Calculated properties

Compound  Symmetry  Theory  D(E_F) with spin-orbit interaction [per eV per atom]
CrMo2Te6  C2/m  r2SCAN+rVV10  0.32
Sn3AsP2  I4/mmm, tetragonal  r²SCAN  0.32
HfNiGa2  I4mm, tetragonal  r²SCAN  0.34
BiSn2S4  R-3m, rhombohedral  r2SCAN+rVV10  0.57
Sr2Pd4BiAs3  P-4m2, tetragonal  r²SCAN  0.47